formula	symmetry	theory	result
FeOTe	Pmma, orthorhombic	r2SCAN+rVV10	Fe spin moment magnitude (with SOC) 3.39 μ_B
CrMnPtGa	F-43m, cubic	r2SCAN	Cr spin moment magnitude (with SOC) 3.13 μ_B; Mn spin moment magnitude (with SOC) 3.92 μ_B; Pt spin moment magnitude (with SOC) 0.18 μ_B; net spin moment with SOC 0.99 μB per formula unit
CoIrSi	Pnma, orthorhombic	r2SCAN	Co spin moment magnitude (with SOC) 1.44 μ_B; net spin moment with SOC 1.37 μB per formula unit
Mn2PuO6	Pnnm, orthorhombic	r2SCAN+U	Mn spin moment magnitude (with SOC) 3.37 μ_B; Pu spin moment magnitude (with SOC) 1.89 μ_B; net spin moment with SOC 9.89 μB per formula unit
Cd2MnTe3	P3m1, trigonal	r2SCAN+rVV10	Mn spin moment magnitude (with SOC) 4.38 μ_B
MnTaSe4	P2/m, monoclinic	r2SCAN+rVV10	Mn spin moment magnitude (with SOC) 3.70 μ_B; Ta spin moment magnitude (with SOC) 0.16 μ_B; net spin moment with SOC 3.79 μB per formula unit
Rb2NpS4	I4/mmm, tetragonal	r2SCAN+rVV10	Np spin moment magnitude (with SOC) 1.39 μ_B
HfCrB4	Cmmm, orthorhombic	r2SCAN	Cr spin moment magnitude (with SOC) 1.19 μ_B
CaEuAuBi	F-43m, cubic	r2SCAN+rVV10	Eu spin moment magnitude (with SOC) 6.84 μ_B; net spin moment with SOC 6.99 μB per formula unit
VAu2	Immm	r2SCAN	V spin moment magnitude (with SOC) 2.18 μ_B
CrTaTe4	C2/m, monoclinic	r2SCAN+rVV10	Cr spin moment magnitude (with SOC) 3.00 μ_B
K2Cu3US5	Cmcm	r2SCAN	U spin moment magnitude (with SOC) 1.38 μ_B
Y7Cu2Te2	Imm2, orthorhombic	r2SCAN	Y spin moment magnitude (with SOC) 0.11 μ_B
Sr2CuNpO6	C2/m, monoclinic	r2SCAN	Cu spin moment magnitude (with SOC) 0.62 μ_B; Np spin moment magnitude (with SOC) 1.00 μ_B
MgRhPuO6	P-31c, trigonal	r2SCAN	Pu spin moment magnitude (with SOC) 1.16 μ_B
Cs2Hg2UCl6	C2/m, monoclinic	r2SCAN+rVV10	U spin moment magnitude (with SOC) 1.76 μ_B; net spin moment with SOC 1.90 μB per formula unit
NaCdNpBr6	P-31c, trigonal	r2SCAN+U	Np spin moment magnitude (with SOC) 3.65 μ_B; net spin moment with SOC 3.88 μB per formula unit
NiInAtO6	P4_2nm, tetragonal	r2SCAN+U	Ni spin moment magnitude (with SOC) 1.67 μ_B
Nb2VW	Fm-3m, cubic	r2SCAN	V spin moment magnitude (with SOC) 1.41 μ_B
KRa2Ni2F9	R3m, rhombohedral	r2SCAN+U	Ni spin moment magnitude (with SOC) 1.72 μ_B
TiPt2Al4	R-3m, rhombohedral	r2SCAN	Ti spin moment magnitude (with SOC) 0.84 μ_B
Ag3BiBr2Cl6	C2/m	r2SCAN+rVV10	Br spin moment magnitude (with SOC) 0.17 μ_B
RbAuUTeSe2	Cmcm, orthorhombic	r2SCAN+rVV10	U spin moment magnitude (with SOC) 1.92 μ_B
monoclinic Bi3FeMo2O12	-	r2SCAN+U	Fe spin moment magnitude (with SOC) 3.84 μ_B
NbCoPt2	Pmmn, orthorhombic	r2SCAN	Co spin moment magnitude (with SOC) 1.79 μ_B
K2U3SnS8	R3m, rhombohedral	r2SCAN+rVV10	U spin moment magnitude (with SOC) 1.76 μ_B; net spin moment with SOC 5.66 μB per formula unit
RbTl2NpCl6	R3, rhombohedral	r2SCAN+rVV10	Np spin moment magnitude (with SOC) 3.54 μ_B; net spin moment with SOC 3.88 μB per formula unit
HgCr(SeO4)2	C2/m, monoclinic	r2SCAN	Hg spin moment magnitude (with SOC) 0.35 μ_B; Cr spin moment magnitude (with SOC) 2.37 μ_B
Na2NpCl5	Cmcm	r2SCAN+U	Np spin moment magnitude (with SOC) 3.54 μ_B; net spin moment with SOC 3.88 μB per formula unit
Tutton's salt Tl2Fe(SO4)2·6H2O	-	r2SCAN+U	Fe spin moment magnitude (with SOC) 3.48 μ_B; net spin moment with SOC 4.00 μB per formula unit
WMnPt4	P4/mmm, tetragonal	r2SCAN	Mn spin moment magnitude (with SOC) 3.93 μ_B
AgMg2PuO6	R3, rhombohedral	r2SCAN	Pu spin moment magnitude (with SOC) 1.14 μ_B